{"formula": "CdO3Zn2", "sg": "P3m1", "case": "+1.5% biaxial strain in the (10-10) plane", "xc": "HSE", "computed direct band gap [eV]": 1.085}
{"formula": "AlN4Y3", "sg": "R-3m", "xc": "HSE", "computed direct band gap [eV]": 2.227}
{"formula": "Br3LiSn(11-20) surface", "sg": "R3c", "case": "10.8 Å film", "xc": "r²SCAN", "computed direct band gap [eV]": 3.047}
{"formula": "Ag2Se4SiZn", "sg": "I-42m", "case": "on the lattice of Ag2ZnSiS4", "xc": "GGA-PBEsol", "computed direct band gap [eV]": 0.829}
{"formula": "Zr2PtS2Se4", "sg": "P3m1", "xc": "HISS", "computed direct band gap [eV]": 1.800}
{"formula": "GeC (germanium carbide)", "sg": "P42/mnm", "xc": "HSE", "computed direct band gap [eV]": 3.226}
{"formula": "CdSiSb2", "sg": "I-42d", "xc": "LC-ωPBE", "computed direct band gap [eV]": 5.078}
{"formula": "GePtS2Se2", "sg": "Imm2", "xc": "HLE17", "computed direct band gap [eV]": 0.915}